Formula, Symmetry, Method, Result
VTiSi, P4/nmm, GGA-PBEsol, calculated band-gap energy 0.00 eV
Ga₂Ru₂Y₂C, C2/m, r²SCAN, average Bader volume per Y atom 15.6 Å³; average Bader volume per Ru atom 20.5 Å³; average Bader volume per Ga atom 19.5 Å³; average Bader volume per C atom 12.8 Å³
TaY₂LaO₇, Cmcm, r²SCAN, "square root of the a-axis mean-square displacement of Ta at 298 K 0.055 Å; RMS atomic displacement (Ta, b axis, 298 K) 0.055 Å; rms displacement of Ta along c at 298 K 0.057 Å; square root of the a-axis mean-square displacement of O at 298 K 0.080 Å; RMS atomic displacement (O, b axis, 298 K) 0.077 Å; rms displacement of O along c at 298 K 0.078 Å"
Mn₄Sr₃O₁₂, P-3m1, r2SCAN+U, volume 12.3 Å^3/atom